Computed values

Compound; Space group; Case; Functional; Remark; Result
BaZn2(BO3)2; P2_12_12_1; holes in the valence band; r2SCAN + SOC; The holes are so heavy that they may hop rather than move in bands, which the calculation assumes; "thermoelectric power at 900 K and a carrier density of 1e+18 cm⁻³ 866 μV K⁻¹; thermoelectric power at 900 K and a carrier density of 1e+19 cm⁻³ 668 μV K⁻¹; thermoelectric power at 900 K and a carrier density of 1e+20 cm⁻³ 469 μV K⁻¹; thermoelectric power at 900 K and a carrier density of 1e+21 cm⁻³ 268 μV K⁻¹"
manganese palladium oxide Mn3PdO8; R-3m; temp. 600 K; r2SCAN+U+rVV10; -; "frequency at 50% cumulative lattice thermal conductivity 117 cm-1; frequency at 90% cumulative lattice thermal conductivity 253 cm-1"